First-principles data

BiTeO₄ (C2/c, monoclinic) by r2SCAN meta-GGA => interband imaginary permittivity ε″ at 0.5 eV 9.6, interband imaginary permittivity ε″ at 0.75 eV 8.3, interband imaginary permittivity ε″ at 1 eV 2.7, interband imaginary permittivity ε″ at 1.25 eV 1.2, interband imaginary permittivity ε″ at 1.5 eV 0.71, interband imaginary permittivity ε″ at 2 eV 0.66
PtAuZn₂ (I4/mmm, tetragonal) by r2SCAN meta-GGA => interband imaginary permittivity ε″ at 0.5 eV 41, interband imaginary permittivity ε″ at 0.75 eV 21, interband imaginary permittivity ε″ at 1 eV 15, interband imaginary permittivity ε″ at 1.25 eV 13, interband imaginary permittivity ε″ at 1.5 eV 11, interband imaginary permittivity ε″ at 2 eV 7.4
V₄W₃Ru (Pmmm, orthorhombic) by r2SCAN meta-GGA => interband imaginary permittivity ε″ at 3 eV 24, interband imaginary permittivity ε″ at 5 eV 17
LaMg2Pd2 (I4/mmm) by r2SCAN meta-GGA => interband imaginary permittivity ε″ at 3 eV 9.5, interband imaginary permittivity ε″ at 5 eV 5.2
MgFe₆Ge₆ (P6/mmm, hexagonal) by r2SCAN meta-GGA => interband imaginary permittivity ε″ at 0.5 eV 64, interband imaginary permittivity ε″ at 0.75 eV 49, interband imaginary permittivity ε″ at 1 eV 35, interband imaginary permittivity ε″ at 1.25 eV 33, interband imaginary permittivity ε″ at 1.5 eV 28, interband imaginary permittivity ε″ at 2 eV 21
BaSc2Sb2 (I4/mmm) by r²SCAN+rVV10 => interband imaginary permittivity ε″ at 3 eV 8.6, interband imaginary permittivity ε″ at 5 eV 8.7
BaAgIn₄ (Cmcm, orthorhombic) by r2SCAN meta-GGA => interband imaginary permittivity ε″ at 3 eV 9.8, interband imaginary permittivity ε″ at 5 eV 3.4
Y3Ni4Zn4 (Immm) by r2SCAN meta-GGA => interband imaginary permittivity ε″ at 3 eV 9.9, interband imaginary permittivity ε″ at 5 eV 4.3
ScO (R3̄m, rhombohedral) by r2SCAN meta-GGA => interband imaginary permittivity ε″ at 0.5 eV 30, interband imaginary permittivity ε″ at 0.75 eV 15, interband imaginary permittivity ε″ at 1 eV 11, interband imaginary permittivity ε″ at 1.25 eV 9.5, interband imaginary permittivity ε″ at 1.5 eV 10, interband imaginary permittivity ε″ at 2 eV 8.9
Y₆InS₄ (Cmcm, orthorhombic) by r2SCAN meta-GGA => interband imaginary permittivity ε″ at 3 eV 5.2, interband imaginary permittivity ε″ at 5 eV 4.2
B2 MgTl (Pm3̄m, cubic) by r2SCAN meta-GGA => interband imaginary permittivity ε″ at 0.5 eV 132, interband imaginary permittivity ε″ at 0.75 eV 30, interband imaginary permittivity ε″ at 1 eV 11, interband imaginary permittivity ε″ at 1.25 eV 5.3, interband imaginary permittivity ε″ at 1.5 eV 3.0, interband imaginary permittivity ε″ at 2 eV 1.2
Ti₄MnAl₃ (P4/mmm, tetragonal) by r2SCAN meta-GGA => interband imaginary permittivity ε″ at 0.5 eV 56, interband imaginary permittivity ε″ at 0.75 eV 41, interband imaginary permittivity ε″ at 1 eV 38, interband imaginary permittivity ε″ at 1.25 eV 30, interband imaginary permittivity ε″ at 1.5 eV 26, interband imaginary permittivity ε″ at 2 eV 22